DFT results

crystal & symmetry & system & functional & result \\
\hline
CdMgS2 & P4/mmm & - & AFQMC & cohesive energy 3.353 eV/atom \\
In$_2$Bi & P6$_3$/mmc & (11-20)-oriented surface, In$_2$Bi termination above In$_2$Bi & r2SCAN+rVV10 & surface energy 0.4 J/m2 \\
diamond-cubic Ge & Fd-3m & As on Ge's site next to interstitial O & HSE06 & binding energy (positive if they attract) (Fermi level at the valence band's top) 0.16 eV; binding energy (positive if they attract) (Fermi level at mid-gap) 0.16 eV; binding energy (positive if they attract) (Fermi level at the conduction band's bottom) 0.16 eV; binding energy (positive if they attract) (between neutral defects) 0.16 eV \\
Mn$_2$AlCr$_3$S$_8$ & R-3m & T = 300 K & r2SCAN & median free path (heat carriers) 150 nm; median speed (heat carriers) 3.2 km/s; median lifetime (heat carriers) 35 ps \\
SrAcAsSe & R3m & - & r2SCAN+rVV10 & energy above hull 58 meV/atom; cohesive energy 4.91 eV/atom; density 6.06 g/cm³; formation energy with spin-orbit coupling -2.023 eV/atom \\
Ti$_5$MoPt$_4$ & P4/mmm & - & r2SCAN & resistivity times mean free path along worst axis 20.1 ×10⁻¹⁶ Ω m² \\
Zn$_2$GaO$_2$N & Cmc2$_1$ & - & r2SCAN & rms displacement at 298 K (Zn, a) 0.078 Å; rms displacement at 298 K (Zn, b) 0.079 Å; rms displacement at 298 K (Zn, c) 0.082 Å; rms displacement at 298 K (Ga, a) 0.070 Å; rms displacement at 298 K (Ga, b) 0.067 Å; rms displacement at 298 K (Ga, c) 0.066 Å \\
NiPt$_9$In$_2$ & P4/mmm & - & r2SCAN & field gradient Vzz (Ni) -2.26 ×10²¹ V/m²; quadrupole coupling size (Ni) 8.84 MHz; highest NQR line (Ni) 4.47 MHz; field gradient Vzz (In) -0.80 ×10²¹ V/m²; field gradient's asymmetry (In) 0.45 \\